Cu1 Ni4 Sn2 Y1 in R-3m, Sn-119 Mossbauer data / r2SCAN / Sn IS vs. CaSnO3 or SnO2: 1.47 mm/s / tin quadrupole splitting Δ: -0.81 mm/s / zz component of the Sn electric-field-gradient tensor in its principal axis system: 9.82 ×10²¹ V/m² / asymmetry parameter η of the Sn EFG tensor: 0.00